- triclinic Ac2CdOsO8 (P-1), osmium-189 Mössbauer spectra: DFT (r2SCAN) isomer shift δ at the Os site referred to the iridium-189 source -2.48 mm/s
- triclinic Rb2Pu3OsO12 (P-1), osmium-189 Mössbauer spectra: DFT (r2SCAN) isomer shift δ at the Os site referred to the iridium-189 source -1.93 mm/s
- cubic Na2ZrOsO6 (Fm-3m), osmium-189 Mössbauer spectra: DFT (r2SCAN) isomer shift δ at the Os site referred to the iridium-189 source -1.09 mm/s
- monoclinic Tb4OsBr4 (C2/c), osmium-189 Mössbauer spectra: r²SCAN+rVV10 isomer shift δ at the Os site referred to the iridium-189 source -1.53 mm/s